When PrTeCl (P4/nmm) (at 300 K) is calculated with r2SCAN+rVV10, the cubic forces at classical thermal displacements percent of harmonic is 16, the four phonon percent of heat carrying phonons scattering is 8 and the tunnelling percent of conductivity is 3.
When Ba2YAg5S6 (C2/m) (at 300 K) is calculated with DFT-r2SCAN, the cubic forces at classical thermal displacements percent of harmonic is 25, the four phonon percent of heat carrying phonons scattering is 18 and the tunnelling percent of conductivity is 30.
When jadeite (NaAlSi2O6) (at 300 K) is calculated with DFT-r2SCAN, the cubic forces at classical thermal displacements percent of harmonic is 13, the four phonon percent of heat carrying phonons scattering is 11 and the tunnelling percent of conductivity is 7.
We ran DFT-r2SCAN on MgSc2SnO6 (R3) (at 600 K) and found that its cubic forces at classical thermal displacements percent of harmonic is 21, its four phonon percent of heat carrying phonons scattering is 6 and its tunnelling percent of conductivity is 11.
We ran r2SCAN+U on SrMn4O8 (C2/m) (at 300 K) and found that its cubic forces at classical thermal displacements percent of harmonic is 14, its four phonon percent of heat carrying phonons scattering is 7 and its tunnelling percent of conductivity is 3.
When Mn2Pt2O7 (Fd-3m) (at 600 K) is calculated with r2SCAN+U, the cubic forces at classical thermal displacements percent of harmonic is 17, the four phonon percent of heat carrying phonons scattering is 11 and the tunnelling percent of conductivity is 17.
When Ca2(C2O4)Cl2·2H2O (C2/m) (at 300 K) is calculated with DFT-r2SCAN, the cubic forces at classical thermal displacements percent of harmonic is 15.
When K2LiVO4 (C2/m) (at 300 K) is calculated with DFT-r2SCAN, the cubic forces at classical thermal displacements percent of harmonic is 18.
We ran DFT-r2SCAN on NiPdSi2 (P21/m) (at 300 K) and found that its cubic forces at classical thermal displacements percent of harmonic is 18, its four phonon percent of heat carrying phonons scattering is 4 and its tunnelling percent of conductivity is 2.
We ran DFT-r2SCAN on γ-YPS (at 300 K) and found that its cubic forces at classical thermal displacements percent of harmonic is 13, its four phonon percent of heat carrying phonons scattering is 13 and its tunnelling percent of conductivity is 7.
We ran DFT-r2SCAN on Mg3ZnS4 (P-43m) (at 600 K) and found that its cubic forces at classical thermal displacements percent of harmonic is 29, its four phonon percent of heat carrying phonons scattering is 17 and its tunnelling percent of conductivity is 4.
We ran DFT-r2SCAN on ordered Hf0.25Ti0.75N (Pm-3m) (at 600 K) and found that its cubic forces at classical thermal displacements percent of harmonic is 16, its four phonon percent of heat carrying phonons scattering is 17 and its tunnelling percent of conductivity is 3.
When Mn2VO5 (C2/c) (at 600 K) is calculated with r2SCAN+U, the cubic forces at classical thermal displacements percent of harmonic is 22, the four phonon percent of heat carrying phonons scattering is 20 and the tunnelling percent of conductivity is 39.
We ran DFT-r2SCAN on Bi3Ga5O12 (Ia-3d) (at 300 K) and found that its cubic forces at classical thermal displacements percent of harmonic is 15, its four phonon percent of heat carrying phonons scattering is 17 and its tunnelling percent of conductivity is 55.
We ran r2SCAN+rVV10 on CaY2Se4 (Imma) (at 300 K) and found that its cubic forces at classical thermal displacements percent of harmonic is 19, its four phonon percent of heat carrying phonons scattering is 6 and its tunnelling percent of conductivity is 4.
We ran DFT-r2SCAN on LaY2TaO7 (Cmcm) (at 300 K) and found that its cubic forces at classical thermal displacements percent of harmonic is 14, its four phonon percent of heat carrying phonons scattering is 7 and its tunnelling percent of conductivity is 13.
When AuCr2Se4 (Fd-3m) (at 300 K) is calculated with DFT-r2SCAN, the cubic forces at classical thermal displacements percent of harmonic is 20, the four phonon percent of heat carrying phonons scattering is 11 and the tunnelling percent of conductivity is 5.
We ran r2SCAN+rVV10 on ordered AlSb0.5As0.5 (P-4m2) (at 600 K) and found that its cubic forces at classical thermal displacements percent of harmonic is 24, its four phonon percent of heat carrying phonons scattering is 29 and its tunnelling percent of conductivity is 0.00.
When clinopyroxene NaFeGe2O6 (at 300 K) is calculated with r2SCAN+U, the cubic forces at classical thermal displacements percent of harmonic is 15, the four phonon percent of heat carrying phonons scattering is 15 and the tunnelling percent of conductivity is 16.
We ran r2SCAN+U on tokyoite (Ba2MnV2O8(OH)) (at 300 K) and found that its cubic forces at classical thermal displacements percent of harmonic is 16, its four phonon percent of heat carrying phonons scattering is 20 and its tunnelling percent of conductivity is 25.
We ran DFT-r2SCAN on DyPS4 (I41/acd) (at 600 K) and found that its cubic forces at classical thermal displacements percent of harmonic is 23, its four phonon percent of heat carrying phonons scattering is 11 and its tunnelling percent of conductivity is 34.
When beryllium monosulfide (P42/mnm) (at 600 K) is calculated with DFT-r2SCAN, the cubic forces at classical thermal displacements percent of harmonic is 24, the four phonon percent of heat carrying phonons scattering is 11 and the tunnelling percent of conductivity is 1.
When MgNi2O4 (I41/a) (at 600 K) is calculated with r2SCAN+U, the cubic forces at classical thermal displacements percent of harmonic is 21, the four phonon percent of heat carrying phonons scattering is 5 and the tunnelling percent of conductivity is 7.
We ran r2SCAN+rVV10 on ordered Ba0.5Ca0.5Te2 (P4/nbm) (at 300 K) and found that its cubic forces at classical thermal displacements percent of harmonic is 23, its four phonon percent of heat carrying phonons scattering is 8 and its tunnelling percent of conductivity is 8.
We ran DFT-r2SCAN on cubic barium metastannate (Pm-3m) (at 300 K) and found that its cubic forces at classical thermal displacements percent of harmonic is 15, its four phonon percent of heat carrying phonons scattering is 12 and its tunnelling percent of conductivity is 4.
When ditantalum silicide (I4/mcm) (at 300 K) is calculated with DFT-r2SCAN, the cubic forces at classical thermal displacements percent of harmonic is 11, the four phonon percent of heat carrying phonons scattering is 20 and the tunnelling percent of conductivity is 0.00.
When Ta2N (P-31m) (at 300 K) is calculated with DFT-r2SCAN, the cubic forces at classical thermal displacements percent of harmonic is 12, the four phonon percent of heat carrying phonons scattering is 8 and the tunnelling percent of conductivity is 0.00.
We ran r2SCAN+U on Ba3CoSb2O9 (P-3m1) (at 600 K) and found that its cubic forces at classical thermal displacements percent of harmonic is 22, its four phonon percent of heat carrying phonons scattering is 12 and its tunnelling percent of conductivity is 23.
When zinc metaarsenite (P42/mbc) (at 300 K) is calculated with DFT-r2SCAN, the cubic forces at classical thermal displacements percent of harmonic is 16, the four phonon percent of heat carrying phonons scattering is 19 and the tunnelling percent of conductivity is 13.
When CsLuW2O8 (P2/c) (at 300 K) is calculated with DFT-r2SCAN, the cubic forces at classical thermal displacements percent of harmonic is 14, the four phonon percent of heat carrying phonons scattering is 13 and the tunnelling percent of conductivity is 15.
When perrierite-type Sr4Ti5Si4O22 (C2/m) (at 300 K) is calculated with DFT-r2SCAN, the cubic forces at classical thermal displacements percent of harmonic is 14, the four phonon percent of heat carrying phonons scattering is 9 and the tunnelling percent of conductivity is 20.
We ran DFT-r2SCAN on Rb3VO(CO3)(O2)2 (Cm) (at 300 K) and found that its cubic forces at classical thermal displacements percent of harmonic is 16.